We ran r²SCAN+rVV10 shifted to the HSE06 gap on the yttrium gallium sulfide YGaS₃ (space group Ama2) and found that its n∞ is 2.27, its electronic contribution to the dielectric constant is 5.17, its index of refraction n for 589 nm light is 2.39, its long-wavelength birefringence is 0.104, its refractive-index anisotropy at 589 nm is 0.125 and its reciprocal dispersive power is 14.
When the rubidium potassium thallium iodide Rb₃KTl₂I₆ (space group C2/m) is calculated with r²SCAN+rVV10, the formation energy relative to the convex hull is 11 meV/atom, the cohesive energy is 2.77 eV atom⁻¹, the density ρ is 4.46 g/cm³ and the spin-orbit-corrected formation energy per atom is -1.329 eV atom⁻¹.
When F on the O site in yttrium scandium oxide YScO₃ (space group P6₃cm) (growth environment most conducive to this defect, lattice site 6c (0.36, 0, 0.44)) is calculated with r²SCAN with HSE06 band edges (remark: further charges may be stable), the defect formation energy at mid-gap is -1.91 eV.
When the Nb-Mo compound NbMo₂ (space group I4/mmm) is calculated with DFT (r2SCAN), the principal component of the electric field gradient at the niobium site is 0.46 ×10²¹ V/m², the quadrupole asymmetry parameter for niobium is 0.00, the Nb quadrupolar coupling constant CQ (absolute value) is 3.53 MHz, the highest-frequency Nb NQR line is 0.589 MHz and the principal component of the electric field gradient at the molybdenum site is -0.03 ×10²¹ V/m².
When a (110)-oriented surface of Ir-Pd-Cu-Ga compound IrPdCuGa (space group F-43m) (film thickness 8.4 Å) is calculated with DFT (r2SCAN), the density of electronic states g(E) within roughly 0.2 eV on either side of the Fermi level is 0.525 states/eV per atom.
When Cd₂SnPbP₃Sb (space group P1) is calculated with PET-MAD-S 1.6 (machine-learned potential), the average volume per atom is 28.3 Å^3/atom.
When CdSiO₃ (space group P2₁/c) is calculated with DFT (r2SCAN), the bulk modulus K is 118 GPa.
We ran r²SCAN+rVV10 on La₆AsTe₃S₂ (space group C2/m) and found that its ⟨q_Bader⟩(La) is 1.53 e, its ⟨q_Bader⟩(As) is -1.89 e, its ⟨q_Bader⟩(Te) is -1.36 e and its ⟨q_Bader⟩(S) is -1.61 e.
We ran BSE on r²SCAN on RbH₂I₃O₉ (space group P1) (element: O, site: O18) and found that its Bethe-Salpeter exciton binding energy Eb of the first O 1s absorption peak is 2.3 eV and its linear dichroism in O K-edge XAS is 7.49 Mb.
We ran Ziman's formula (on r²SCAN's electron-phonon coupling, with PBEsol's spin-orbit correction) on Ta2N (space group P-31m) (spin-orbit: if heavy) and found that its d ln ρe-ph/dT at T = 300 K (r2SCAN, SOC-corrected where applicable) is 0.371 % per K.
We ran r²SCAN+rVV10 on the barium actinium aluminum sulfide BaAcAlS₄ (space group P2₁/m) and found that its electron occupation of the 5p subshell per barium atom is 6.0, its occupied Ba 5p band center relative to the valence band maximum is -12.32 eV, its electron occupation of the 3p subshell per aluminum atom is 1.7, its electron occupation of the 6d subshell per actinium atom is 1.7, its electron occupation of the 5f subshell per actinium atom is 0.5 and its occupied Ac 5f band center relative to the valence band maximum is -2.83 eV.
When HfPSe (space group P4/nmm) is calculated with r²SCAN+rVV10, the ε1 at 633 nm is 4.7 and the optical dielectric constant (imaginary part, 633 nm) is 7.0.